Simulation summary

Task: estimate the HSE06+D3 result for RbCoF3 (Pm-3m).
Answer: computed energy gap 5.09 eV

Q: What does HSE06 give for BaPd$_2$S$_4$ (P2$_1$/m, #11)?
A: The computed energy gap is 1.07 eV.